Computed values

formula	space group	functional	remark	result
Ir2ZrY4Si	I4/mcm, no. 140	DFT-PBEsol	-	net magnetic moment 0.00 μB/formula unit
cubic FeCsO2	-	DFT (LDA)	not the ground state	magnetic moment 2.88 μB per formula unit
TlYO2	R-3m	r2SCAN+rVV10	-	net moment per formula unit 0.00 μB
Ba2LiI5	I4/mcm, no. 140	r2SCAN+rVV10	-	total magnetic moment 0.00 μB/formula unit
Co3CuIn2	P3m1	optB88-vdW	another spin order may be lower	net moment 4.25 μB/formula unit
Mn16O3SeF24	I222	r2SCAN+U	-	magnetic moment 0.00 μB per formula unit
Na2CeNiF8	P-1	r2SCAN+U	-	magnetic moment 0.00 μB/formula unit
NbAg3S4	I-42m, no. 121	DFT-r2SCAN	-	net magnetic moment 0.00 μB per formula unit
PdNiNa2F6	R3, no. 146	DFT-r2SCAN	-	total magnetic moment 0.00 μB/formula unit
CuAs2O4	P4_2/mbc, no. 135	vdW-DF3-opt2	-	net moment per formula unit 1.00 μB
Ta2BBr2	P-3m1, no. 164	r2SCAN+rVV10	-	total magnetic moment 0.00 μB/formula unit
Sc2Ge	Pnma	DFT-r2SCAN	-	total magnetic moment 1.85 μB per formula unit
CoPtAgAl3	I4/mmm	DFT-HSE06	another spin order may be lower	magnetic moment 1.42 μB per formula unit
Mn3Ta	Fm-3m, no. 225	DFT-r2SCAN	-	total spin moment 1.19 μB/formula unit
PtAg3Co3Rh	P-4m2, no. 115	BEEF-vdW	another spin order may be lower	net magnetic moment 6.68 μB per formula unit
Heusler GaTaRu2	Fm-3m, no. 225	DFT-r2SCAN	-	net moment 0.00 μB/formula unit
PtFe4	I4/m, no. 87	DFT-PBEsol	-	magnetic moment 11.02 μB/formula unit
TiMgCu2O4	C2/m, no. 12	DFT-r2SCAN	-	magnetic moment per formula unit 0.00 μB
ZnSF2	R3	DFT-r2SCAN	-	net magnetic moment 0.00 μB/formula unit
MoCoOF5	P1, no. 1	r2SCAN+U+rVV10	-	net magnetic moment 0.00 μB per formula unit
RuNaO2	R-3m, no. 166	r2SCAN+rVV10	the magnetic order is undecided	magnetic moment 1.0 μB per formula unit
ZrAmBa2O6	P4/mmm, no. 123	DFT-r2SCAN	-	magnetic moment 0.00 μB per formula unit
GaTeI	Pnnm	HSE06+D3	-	total magnetic moment 0.00 μB per formula unit
Zn3MnLu8	P6_3mc, no. 186	DFT-PBE	another spin order may be lower	net magnetic moment 1.27 μB per formula unit
FeBi2CaO6	R3, no. 146	r2SCAN+U	-	net moment 0.00 μB/formula unit
VTi2HfO8	P-4m2, no. 115	DFT-r2SCAN	another spin order may be lower	magnetic moment per formula unit 1.00 μB
perovskite GaTbO3	-	DFT-r2SCAN	4f moments left out	net magnetisation per formula unit 0.00 μB
Al7ZnAg8O16	R-3m, no. 166	DFT-r2SCAN	-	total magnetic moment per formula unit 1.00 μB
Ba3LaCuAs4	P4/mmm	DFT-r2SCAN	-	total magnetic moment 0.00 μB/formula unit
RbFeSe2	I-4m2	DFT-r2SCAN	not the ground state; doubtful: it relaxed to a cell whose proportions differ from the given one's by over 8%	total magnetic moment 4.89 μB per formula unit
SnGaAgSiP4	Pc, no. 7	DFT-r2SCAN	-	net magnetisation per formula unit 0.00 μB
Ti13Sc3C14	Pm-3m, no. 221	DFT-r2SCAN	-	total magnetic moment 0.00 μB per formula unit